First-principles data

We ran r2SCAN+U on hexagonal indium manganite (space group No. 185) (at a temperature of 600 K) and found that its frequency below which heat is carried (50%) is 61 cm-1 and its frequency below which heat is carried (90%) is 223 cm-1. We ran r2SCAN on NaSr2PuO6 (space group No. 14) (at a temperature of 300 K) and found that its frequency below which heat is carried (50%) is 47 cm-1 and its frequency below which heat is carried (90%) is 163 cm-1.